Simulation summary

compound & symmetry & case & method & longest distance from Mg to its first shell of neighbours [Å] & change in volume [%] \\
\hline
orthorhombic As₃CsCu₂Mg₂ & Pmmm & under an applied pressure of 1.5 GPa & r²SCAN & 2.915 & -3.705 \\